compound & space group & case & theory & E_b^exc of the direct-exciton ground state [eV] & photon energy of the first optically allowed exciton resonance [eV] & real part of the complex refractive index at 589 nm with excitonic effects \\
\hline
SiBr2Cl & #12 & P = 2 GPa & G0W0+BSE & 1.258 & 5.720 & 1.900 \\